First-principles data

At the GGA-PBEsol level, CrBiTe2 (R-3m) (at 4.5 GPa) shows a volume of 26 Å³/atom.
At the r²SCAN level, Sr3SmRhO6 (R-3c) shows a volume of 14 Å³/atom.